LaNi2As2 in P-3m1, on the lattice of SrNi2As2 | r2SCAN | phonon contribution to the basal-plane electrical resistivity at 300 K 22.98 μΩ-cm | c-axis electron-phonon resistivity at 300 K 27.81 μΩ-cm | λ 0.318 | electronic MFP λe (T = 300 K) 6.663 nm
W2Ru3Al3 in P-6m2 | PBEsol | phonon contribution to the basal-plane electrical resistivity at 300 K 94.94 μΩ-cm | c-axis electron-phonon resistivity at 300 K 31.11 μΩ-cm | λ 1.046 | electronic MFP λe (T = 300 K) 2.882 nm